Simulation summary

Within PBEsol, rock salt tantalum carbide is found to have a unit-cell volume of 87.74 Å³ and a number of formula units Z of 4.